Calculations on BaVAsO6 (#163) with hybrid DFT (HSE06) yield a conventional cell volume (Z = 2) of 245.8 Å³ and a volume per atom of 13.66 Å³.
Calculations on MnPd2In (#225) with r2SCAN-L yield a conventional cell volume of 263.0 Å³ and a number of atoms in the cell of 16.
Calculations on KAgTa2Si4O14 (#7) with HSEsol yield a conventional cell volume (Z = 2) of 597.1 Å³.
With DFT (r2SCAN), we obtain for Mg3Mn3Fe10As8 (P4mm) a conventional cell volume (Z = 1) of 364.1 Å³.
With DFT (LDA), we obtain for Cd3Zn3S5Se (#8) a conventional cell volume (24 atoms) of 526.4 Å³.
With DFT (PBEsol), we obtain for VP2 (#12) a conventional cell volume (12 atoms) of 159.0 Å³ and a volume per atom of 13.25 Å³.
Calculations on MgSbSeSI (C2/m) with PET-OMat-S (machine-learned potential) yield a conventional cell volume of 542.8 Å³, a number of formula units Z of 4 and a volume per atom of 27.14 Å³.
Calculations on D022 TiAl3 with DFT (r2SCAN) yield a conventional cell volume of 124.9 Å³, a number of atoms in the cell of 8 and a volume per atom of 15.62 Å³.
Calculations on Tl3BO3 (#176) with r2SCAN+rVV10 yield a conventional cell volume (14 atoms) of 270.2 Å³ and a volume per atom of 19.30 Å³.
Calculations on Mg3Ca (Fm-3m) with optB88-vdW yield a conventional cell volume of 410.2 Å³ and a number of atoms in the cell of 16.
Calculations on MnZn3 (#194) with DFT (PBEsol) yield a conventional cell volume of 105.9 Å³, a number of formula units Z of 2 and a volume per atom of 13.24 Å³.
With DFT (r2SCAN), we obtain for YZn2AlGa (#22) a conventional cell volume of 359.2 Å³ and a number of atoms in the cell of 20.
With DFT (r2SCAN), we obtain for NiAgIn4 (P4/nbm) a conventional cell volume of 244.1 Å³, a number of formula units Z of 2 and a volume per atom of 20.34 Å³.
With r2SCAN+rVV10, we obtain for CoSe (#164) a conventional cell volume of 82.72 Å³ and a number of formula units Z of 2.
Calculations on YAlO3 (#155) with MACE-MPA-0 (machine-learned potential) yield a conventional cell volume (hexagonal axes) of 351.6 Å³, a number of formula units Z of 6 and a volume per atom of 11.72 Å³.
With rev-vdW-DF2, we obtain for SrAgSn (P63/mmc) a conventional cell volume (Z = 2) of 168.9 Å³.
With DFT (r2SCAN), we obtain for Ni2Pt2Cu (#71) a conventional cell volume (10 atoms) of 129.4 Å³.
Calculations on half-Heusler NbFeBi (#216) with DFT (r2SCAN) yield a conventional cell volume (12 atoms) of 221.0 Å³.
Calculations on In2Al5GaP6Sb2 (#8) with DFT (PBEsol) yield a conventional cell volume (32 atoms) of 757.4 Å³.
Calculations on LaRh3Ga2 (#191) with mBEEF yield a conventional cell volume of 103.5 Å³ and a number of atoms in the cell of 6.
Calculations on BiAl(BO3)2 (R-3) with DFT (r2SCAN) yield a conventional cell volume (hexagonal axes) of 305.4 Å³ and a number of atoms in the cell of 30.
With r2SCAN+rVV10, we obtain for C8H8HgN4S2 (Fdd2) a conventional cell volume (184 atoms) of 2197 Å³.
With r2SCAN+D3(BJ), we obtain for C16H4Cl4Bi4 (#2) a conventional cell volume (Z = 1) of 476.5 Å³ and a volume per atom of 17.02 Å³.
With DFT (r2SCAN), we obtain for Ag4Ni5 (#139) a conventional cell volume (Z = 2) of 244.3 Å³ and a volume per atom of 13.57 Å³.